Simulation summary

[HSE06 + SOC] SnGeSi2 in I-42d: undoped Seebeck coefficient (600 K) = -98 μV/K, undoped Seebeck coefficient (900 K) = -81 μV/K
[r2SCAN meta-GGA] Sc2NiPt2 in Immm: unscreened plasma energy of free electrons = 3.82 eV, least unscreened plasma energy over polarisations = 3.04 eV, lowest plasmon = 11.10 eV, plasmonic quality −ε1/ε2 at 633 nm = 0.05, sunlight absorbed by an opaque piece = 43 %, daylight through a 10 nm film = 24 %
[DD-RSH-CAM] Sr3Al2P4 in C2/c, interstitial Al: transition level above valence band (+3/+2) = 1.33 eV, transition level below conduction band (+3/+2) = 0.85 eV, transition level above valence band (+2/+1) = 1.37 eV, transition level below conduction band (+2/+1) = 0.80 eV, transition level above valence band (+1/0) = 1.69 eV, transition level below conduction band (+1/0) = 0.48 eV
[r2SCAN meta-GGA] AuCa2Si in P21/m, no. 11: unscreened plasma energy of free electrons = 2.64 eV, least unscreened plasma energy over polarisations = 1.65 eV, lowest plasmon = 11.77 eV, plasmonic quality −ε1/ε2 at 633 nm = 0.25, sunlight absorbed by an opaque piece = 50 %, daylight through a 10 nm film = 38 %
[r2SCAN+rVV10 and r2SCAN] Ag2BaGeS2Se2 in C2, no. 5 (remark: signs depend on the cell's orientation): piezoelectric stress coefficient (e34) = 0.02 C/m², piezoelectric stress coefficient (e36) = -0.04 C/m²
[r2SCAN meta-GGA] LaRu4Ge6 in I-42m: plasma frequency = 1.92 eV, rms Fermi velocity = 2.35 ×10⁵ m/s, resistivity times mean free path = 31.7 ×10⁻¹⁶ Ω m², lowest plasma frequency = 1.89 eV, highest plasma frequency = 1.98 eV, resistivity times mean free path along best axis = 29.7 ×10⁻¹⁶ Ω m²
[r2SCAN+U] O3PuV in P21/c, no. 14: energy above hull = 0.0 meV/atom, density = 9.63 g/cm³; vs measured: O3PuV (orthorhombic, Pnma): density = 9.39 g/cm³
[r2SCAN+rVV10 shifted to the HSE06 gap] Cl6GaNaTh in P42nm, no. 102: refractive index at 589 nm (across c) = 1.81, refractive index at 589 nm (along c) = 1.84
[r2SCAN+rVV10 shifted to the HSE06 gap] CaCl6RbSc in P-31c, no. 163: onset of direct absorption at 1 per μm = 5.92 eV, calculated onset above band gap = 0.01 eV, onset of direct absorption at 10 per μm = 5.94 eV, direct absorption at 589 nm = 0.00 per μm, efficiency of an ideal solar cell 0.5 μm thick by direct absorption = 0.0 %
[r2SCAN meta-GGA] GaHfRh in P-62m, no. 189, manganese dissolved at low concentration (remark: it replaces Rh; with a chemical potential of -1.41 eV for the replaced atom): heat of solution from its element = 0.20 eV
[r2SCAN meta-GGA] Cs2CdP2O7 in Pnma: volume = 18.9 Å³ per atom
[r2SCAN+rVV10] Cd2SSe2Zn in Cmc21, no. 36: electron density of states mass = 0.13 m_e, effective density of conduction states at 300 K = 1.2e+18 per cm³, distance to the next conduction band = 1.18 eV, hole mass = 0.89 m_e, hole density of states mass = 1.1 m_e, effective density of valence states at 300 K = 2.8e+19 per cm³
[HSE06 hybrid DFT] CuIn0.25Al0.75Te2 in I-42d, no. 122, disordered solid solution: calculated band gap with spin-orbit coupling = 1.70 eV, calculated gap bowing = 0.55 eV
[r2SCAN meta-GGA] Ga7GeSr2 in P-4m2, no. 115: mean Bader basin volume (Sr) = 19.5 Å³, mean Bader basin volume (Ga) = 21.4 Å³, mean Bader basin volume (Ge) = 23.7 Å³
[OFR2] BrOSb in P4/nmm, no. 129, +4.5% biaxial (001) strain at constant perpendicular cell length: hole mass (harmonic mean over directions) = 0.949 m_e
[r2SCAN meta-GGA] Ac3Mg2O9Tc in P-3m1, no. 164: formation energy = -3.06 eV per atom